## Lu2O2Se in P-3m1, #164
hybrid DFT (HSE06) results
unit cell volume: 81.71 Å³
number of formula units Z: 1

## NiO2F2 in P-1, #2
rVV10 results
cell volume: 114.0 Å³
number of formula units Z: 2

## Ta2V in P4/nmm, #129
HSEsol results
volume of the conventional unit cell: 96.89 Å³
number of atoms in the cell: 6

## Cd4SeS3 in P-43m, #215
PET-OMAD-S+D3(BJ) (machine-learned potential) results
unit cell volume (8 atoms): 198.4 Å³

## RuCuAl6 in Fm-3m, #225
DFT (PBEsol) results
cell volume (32 atoms): 457.3 Å³
volume per atom: 14.29 Å³

## tetragonal NbO(PO4)
DFT (r2SCAN) results
conventional cell volume (14 atoms): 169.1 Å³

## Y3MgIr3Zn2 in Amm2
DFT (r2SCAN) results
cell volume V (18 atoms): 348.7 Å³
volume per atom: 19.37 Å³

## GaAlSb2 in P3m1, #156
DFT (LDA) results
cell volume V: 113.1 Å³
number of formula units Z: 1
volume per atom: 28.29 Å³

## Hf2SnSiO8 in Cmm2, #35
MACE-MPA-0 (machine-learned potential) results
cell volume: 272.9 Å³
number of atoms in the cell: 24
volume per atom: 11.37 Å³

## Mg3Ge3V2O12 in C2/c, #15
r2SCAN+U results
unit cell volume: 1733 Å³
number of atoms in the cell: 160

## InB4P5 in R3m
hybrid DFT (HSE06) results
conventional cell volume (hexagonal axes, 30 atoms): 416.2 Å³

## Mo2IrNi in Cmmm
DFT (LDA) results
unit cell volume (Z = 2): 108.2 Å³

## WPS5 in C2/c, #15
DFT (PBEsol) results
unit cell volume: 582.8 Å³
number of atoms in the cell: 28

## HfS2 in P63mc
PBE+D3(BJ) results
unit cell volume: 131.8 Å³
number of atoms in the cell: 6

## SrCuS2O6 in P-1, #2
DFT (r2SCAN) results
unit cell volume: 539.6 Å³
number of atoms in the cell: 40

## NaLiPbF6 in P-31c
DFT (r2SCAN) results
volume of the conventional unit cell: 241.6 Å³
number of atoms in the cell: 18